Simulation summary

- Ti₂PdPtGe₂ [#115]: DFT (PBEsol) cell volume (6 atoms) 102.8 Å³
- Y₄GePS₂ [#10]: DFT (r2SCAN) unit-cell volume (Z = 1) 182.8 Å³, volume per atom 22.85 Å³
- NiFe [R-3m]: DFT (PBE) cell volume V (hexagonal axes, 6 atoms) 67.91 Å³
- Ba₃In₂Ge₂ [#71]: DFT (PBEsol) volume of the unit cell (14 atoms) 464.4 Å³, volume per atom 33.17 Å³
- Hg₂ZnTe₃ [#5]: DFT (r2SCAN) conventional cell volume 370.7 Å³, number of formula units Z 2
- TlMg₂OsO₆ [#2]: hybrid DFT (HSE06) cell volume V (Z = 2) 240.8 Å³
- triclinic thallium antimony disulfide: MS2 volume of the unit cell 433.3 Å³, number of atoms in the cell 16
- SrCaAgF₅ [#14]: DFT (r2SCAN) conventional cell volume (32 atoms) 464.0 Å³
- In₂Al₃P₂As₃ [#160]: PET-MAD-S 1.6 (machine-learned potential) volume of the unit cell (hexagonal axes) 720.8 Å³, number of formula units Z 3
- MnCoAs [#129]: PET-OMat-S (machine-learned potential) conventional cell volume 79.90 Å³, number of formula units Z 2
- Cd2SeTe [Cm]: DFT (PBEsol) unit cell volume 747.0 Å³, number of atoms in the cell 24, volume per atom 31.12 Å³
- Al₄BAs₅ [#160]: optB88-vdW unit cell volume (hexagonal axes) 650.0 Å³, number of formula units Z 3
- SrPdGa₃ [#107]: DFT (PBEsol) unit-cell volume (10 atoms) 200.3 Å³, volume per atom 20.03 Å³
- CuInNF [#156]: BLYP volume of the unit cell (Z = 1) 66.87 Å³
- Ta₄NiAl [#97]: EAM (force field) unit cell volume (12 atoms) 200.6 Å³
- Cu₃Te₄Cl₄ [#64]: r2SCAN+rVV10 volume of the conventional unit cell 1144 Å³, number of atoms in the cell 44
- corundum divanadium trioxide [#167]: PET-OMat-S (machine-learned potential) (remark: doubtful: it relaxed to a cell whose proportions differ from the given one's by over 8%) unit cell volume (hexagonal axes) 321.8 Å³, number of atoms in the cell 30
- Sc₂AlN₃ [#71]: DFT (r2SCAN) unit cell volume (12 atoms) 125.1 Å³, volume per atom 10.42 Å³
- HfZrAl₄ [#216]: DFT (r2SCAN) conventional cell volume 416.2 Å³, number of formula units Z 4
- Ti2C [R-3m]: DFT (PBEsol) unit-cell volume (hexagonal axes, 9 atoms) 115.6 Å³
- NaGeI₃ [#1]: r2SCAN+rVV10 volume of the conventional unit cell (Z = 1) 180.2 Å³
- Cu₈Si₂₉Se₁₁ [#25]: DFT (r2SCAN) cell volume V 974.9 Å³, number of formula units Z 1, volume per atom 20.31 Å³
- TmNi₄B₄ [#86]: DFT (PBE) cell volume (18 atoms) 187.9 Å³, volume per atom 10.44 Å³
- Mn₇O₁₂ [#2]: r2SCAN+U unit cell volume 207.3 Å³, number of formula units Z 1, volume per atom 10.91 Å³
- Mg2GeSiN4 [I-4]: DFT (PBEsol) cell volume 178.7 Å³, number of atoms in the cell 16
- Hf20Ag3PbSn12 [P-31m]: DFT (r2SCAN) cell volume V (36 atoms) 761.0 Å³, volume per atom 21.14 Å³
- Cd3Mg3S2Se4 [P3m1]: N12 cell volume (12 atoms) 309.1 Å³
- Mg₄GeBr₄ [#215]: PBE+D3(BJ) unit cell volume 262.5 Å³, number of atoms in the cell 9
- SnS (stannous sulfide) [#62]: SevenNet-0 (machine-learned potential) volume of the unit cell 205.2 Å³, number of formula units Z 4
- UO₃ (uranic oxide) [#191]: DFT (PBEsol) conventional cell volume (4 atoms) 53.42 Å³
- Hf4Fe4Si7 [I4/mmm]: DFT (r2SCAN) unit cell volume 838.2 Å³, number of formula units Z 4
- MgZr2In5 [Pbam]: DFT (r2SCAN) volume of the conventional unit cell (16 atoms) 349.3 Å³